Simulation summary

Q: What does r²SCAN give for hafnium vanadium arsenide (HfVAs) (I4/mmm)?
A: The volume of the conventional unit cell is 196.0 Å³ and the number of formula units Z is 4.

Task: estimate the GGA-PBE result for tantalum molybdenum sulfide (TaMoS) (P4/nmm).
Answer: unit cell volume (Z = 2) 111.4 Å³ and volume per atom 18.57 Å³

Task: estimate the LDA result for chromium bromide (CrBr3) (R-3).
Answer: unit cell volume (hexagonal axes, Z = 6) 593.5 Å³

Q: What does LDA give for In2Ga2Se3Te (P3m1)?
A: The cell volume is 441.8 Å³, the number of formula units Z is 2 and the volume per atom is 27.61 Å³.

Q: What does r²SCAN give for B3PAsSb (Imm2)?
A: The unit cell volume is 172.3 Å³ and the number of atoms in the cell is 12.

Task: estimate the r2SCAN+U result for Ni(OH)2 (Cm).
Answer: volume of the unit cell 150.4 Å³ and number of formula units Z 4

Q: What does GGA-PBEsol give for Ta2RuCo intermetallic (P4/mmm) (remark: not the ground state)?
A: The unit cell volume is 58.91 Å³ and the number of formula units Z is 1.

Q: What does r2SCAN+U give for clinopyroxene CaMnGe2O6?
A: The cell volume V is 497.2 Å³ and the number of formula units Z is 4.

Task: estimate the PET-OMAD-S (machine-learned potential) result for gallium aluminum phosphide (GaAlP2) (R3m).
Answer: conventional cell volume (hexagonal axes) 243.5 Å³ and number of atoms in the cell 12

Task: estimate the GGA-PBE result for γ-TeO2.
Answer: volume of the unit cell 204.8 Å³ and number of atoms in the cell 12

Q: What does PET-OMat-S (machine-learned potential) give for Mg3Se2S (Cmc2_1)?
A: The unit cell volume is 613.9 Å³ and the number of formula units Z is 4.

Task: estimate the HSE result for iron manganese germanide (FeMn4Ge3) (P4/mmm) (remark: doubtful).
Answer: unit cell volume 131.3 Å³, number of formula units Z 1 and volume per atom 16.42 Å³

Task: estimate the r2SCAN+U+rVV10 result for Cu2CoSbO5 (C2/c).
Answer: unit-cell volume 875.5 Å³ and number of atoms in the cell 72

Q: What does rev-vdW-DF2 give for Ti3SSe5 (P3m1)?
A: The cell volume is 188.9 Å³, the number of atoms in the cell is 9 and the volume per atom is 20.98 Å³.

Q: What does GGA-PBEsol give for Pb6Sn4S6TeSe3 (Cm)?
A: The volume of the unit cell is 1054 Å³ and the number of atoms in the cell is 40.

Task: estimate the r2SCAN+rVV10 result for Ag2HgSnTeSe3 (Cm).
Answer: cell volume V 461.6 Å³, number of formula units Z 2 and volume per atom 28.85 Å³